Ra2AsBr (R-3m) by r²SCAN+rVV10 → calculated direct-gap volume deformation potential a_V 2.60 eV